Calculated properties

| formula | space group | system | theory | result |
|---|---|---|---|---|
| WTe2 | R3m | p-type carriers | HSE06 with spin–orbit coupling | Seebeck coefficient at 900 K (doping 1e+18 per cm³) 429 μV/K; Seebeck coefficient at 900 K (doping 1e+19 per cm³) 411 μV/K; Seebeck coefficient at 900 K (doping 1e+20 per cm³) 222 μV/K; Seebeck coefficient at 900 K (doping 1e+21 per cm³) 87 μV/K |
| KC2O4N5·2H2O | P1 | - | r²SCAN+rVV10 | nearest neighbours (O–H) 0.97 Å; nearest neighbours (O–N) 1.22 Å; nearest neighbours (C–N) 1.33 Å; nearest neighbours (N–N) 1.34 Å; nearest neighbours (K–O) 2.67 Å |